First-principles data

We ran r²SCAN on PtAg₆Au₁₂ (R-3) and found that its volume of the conventional unit cell (hexagonal axes, 57 atoms) is 986.1 Å³ and its volume per atom is 17.30 Å³.
When W₃TiSe₄Te₄ (Pmm2) is calculated with rVV10, the unit cell volume (12 atoms) is 293.5 Å³ and the volume per atom is 24.46 Å³.
We ran r²SCAN on AuAg4Al (Cmmm) and found that its unit-cell volume (Z = 2) is 202.5 Å³ and its volume per atom is 16.87 Å³.
We ran PET-OMat-S (machine-learned potential) on TiTaC2 (R-3m) and found that its unit cell volume (hexagonal axes, 12 atoms) is 128.9 Å³.
We ran r2SCAN+D3(BJ)-ATM on TaW4S8Se2 (Cm) and found that its unit cell volume is 568.0 Å³ and its number of formula units Z is 2.
We ran SCAN+rVV10 on rhombohedral BiI₃ and found that its unit cell volume (hexagonal axes, Z = 6) is 1030 Å³.
When Hf₄Te₃Se (I4mm) is calculated with HSE06+D3(BJ) (remark: doubtful: it relaxed to a cell whose proportions differ from the given one's by over 8%), the unit cell volume is 341.4 Å³ and the number of formula units Z is 2.
When Rb₂LiAlF₆ (Fm-3m) is calculated with PBEsol, the volume of the unit cell is 525.1 Å³ and the number of formula units Z is 4.